Computed values

We ran DFT-r2SCAN on LiTiPdGa (space group F-43m) and found that its distance to the next valence band is 0.18 eV.
When C12H14CoLiN10O2 (space group C2/c) is calculated with r2SCAN+rVV10, the distance to the next valence band is 0.00 eV.
We ran DFT-r2SCAN on Bi3KO4Br2 (space group Amm2) and found that its distance to the next valence band is 0.19 eV.
When C13H12O6 (space group P21) is calculated with r2SCAN+rVV10, the distance to the next valence band is 0.00 eV.